- HfP2S6 (R3): DFT (r2SCAN) refractive indices for light polarised (across c) 2.564, refractive indices for light polarised (along c) 2.098
- GaMg2PN4 (Pmn2_1): DFT (r2SCAN) refractive indices for light polarised (along a) 2.146, refractive indices for light polarised (along b) 2.026, refractive indices for light polarised (along c) 2.090
- Al3LaCaO7 (P2_1): DFT (r2SCAN) refractive indices for light polarised (at θ = 81° from z and φ = 0° from x) 1.762, refractive indices for light polarised (at θ = 9° from z and φ = 180° from x) 1.769, refractive indices for light polarised (along b) 1.773